{"formula": "orthorhombic Sr₅Sn₂As₆", "sg": "Pbam", "xc": "r²SCAN+rVV10", "rms displacement along one axis at 0 K (Sr) [Å]": 0.045, "rms displacement along one axis at 0 K (Sn) [Å]": 0.038, "rms displacement along one axis at 0 K (As) [Å]": 0.044}
{"formula": "orthorhombic TmZn₂", "sg": "Imma", "xc": "r2SCAN", "rms displacement along one axis at 0 K (Tm) [Å]": 0.035, "rms displacement along one axis at 0 K (Zn) [Å]": 0.045}
{"formula": "rhombohedral Mg₂ScCr₃S₈", "sg": "R3̄m", "xc": "r2SCAN", "rms displacement along one axis at 0 K (Mg) [Å]": 0.056, "rms displacement along one axis at 0 K (Sc) [Å]": 0.048, "rms displacement along one axis at 0 K (Cr) [Å]": 0.042, "rms displacement along one axis at 0 K (S) [Å]": 0.050}
{"formula": "cubic Mg₃ZnO₄", "sg": "P4̄3m", "xc": "r2SCAN", "rms displacement along one axis at 0 K (Mg) [Å]": 0.049, "rms displacement along one axis at 0 K (Zn) [Å]": 0.042, "rms displacement along one axis at 0 K (O) [Å]": 0.054}